When La₄Ba₃O₉ (R3) is calculated with r²SCAN, the one-third of the trace of the high-frequency dielectric tensor is 3.965, the directionally averaged long-wavelength refractive index is 1.991 and the birefringence Δn (ne − no) is -0.013.
When Ba₄AsTe₂I (I4/mmm) (on the lattice of Ba4SbTe2I) is calculated with GGA-PBEsol (remark: doubtful), the one-third of the trace of the high-frequency dielectric tensor is 6.814 and the directionally averaged long-wavelength refractive index is 2.610.
We ran EV93 on Bi₂KCsO₅ (P1) and found that its one-third of the trace of the high-frequency dielectric tensor is 4.286 and its directionally averaged long-wavelength refractive index is 2.070.
We ran HLE16 on KNbO3 (P4mm) (+2% uniaxial strain along [001]) and found that its one-third of the trace of the high-frequency dielectric tensor is 5.247, its directionally averaged long-wavelength refractive index is 2.291 and its birefringence Δn (ne − no) is -0.423. In experiments on unstrained KNbO3 (Amm2), the electronic permittivity is 4.69 and the refractive index is 2.3. In experiments on unstrained KNbO3 (orthorhombic, Amm2), the size of the birefringence is 0.1789 (single crystal, at 532 nm).
We ran r2SCAN+D4 on AuKRbSb (P2₁/m) (remark: doubtful) and found that its one-third of the trace of the high-frequency dielectric tensor is 6.584 and its directionally averaged long-wavelength refractive index is 2.566.
We ran GGA-PBEsol on Mg₄SO₃ (Amm2) and found that its one-third of the trace of the high-frequency dielectric tensor is 3.496 and its directionally averaged long-wavelength refractive index is 1.870.
When In₂Sc₃Lu₂N₇ (R3m) is calculated with GGA-PBEsol (remark: doubtful), the one-third of the trace of the high-frequency dielectric tensor is 10.20 and the directionally averaged long-wavelength refractive index is 3.193.
When Rb₂GeCl₂Br₄ (C2/m) is calculated with r²SCAN (remark: doubtful), the one-third of the trace of the high-frequency dielectric tensor is 3.165 and the directionally averaged long-wavelength refractive index is 1.779.
We ran GGA-PBEsol on sodium tetraselenophosphate (Pmn2₁) and found that its one-third of the trace of the high-frequency dielectric tensor is 4.037 and its directionally averaged long-wavelength refractive index is 2.009.
When In₂Bi₂SrO₇ (R32) is calculated with AM05, the one-third of the trace of the high-frequency dielectric tensor is 3.888, the directionally averaged long-wavelength refractive index is 1.972 and the birefringence Δn (ne − no) is -0.169.
We ran GGA-PBEsol on Zn₂Pb₂Se₃Te (P3m1) (remark: doubtful) and found that its one-third of the trace of the high-frequency dielectric tensor is 9.604 and its directionally averaged long-wavelength refractive index is 3.099.
We ran GGA-PBEsol on Tl5Cl2Br3 (C2/m) and found that its one-third of the trace of the high-frequency dielectric tensor is 5.107 and its directionally averaged long-wavelength refractive index is 2.260.
We ran GGA-PBEsol on K2Ca2IBr5 (P1) and found that its one-third of the trace of the high-frequency dielectric tensor is 2.917 and its directionally averaged long-wavelength refractive index is 1.708.
We ran r2SCAN+D3(BJ) on Na₄Cl₃Br (Pm3̄m) and found that its one-third of the trace of the high-frequency dielectric tensor is 2.513, its directionally averaged long-wavelength refractive index is 1.585 and its birefringence Δn (ne − no) is 0.000.
We ran GGA-PBEsol on calcium fluoride (Pnma) and found that its one-third of the trace of the high-frequency dielectric tensor is 2.480 and its directionally averaged long-wavelength refractive index is 1.575. Experimentally, CaF2 (Fm-3m) has a refractive index of 1.43 (typical value). Experimentally, CaF2 (fluorite, Fm-3m) has an electronic permittivity of 2.06 (above 10^12 Hz).
When zinc metavanadate (Amm2) (-1% biaxial strain in the (001) plane) is calculated with EV93, the one-third of the trace of the high-frequency dielectric tensor is 3.958 and the directionally averaged long-wavelength refractive index is 1.989.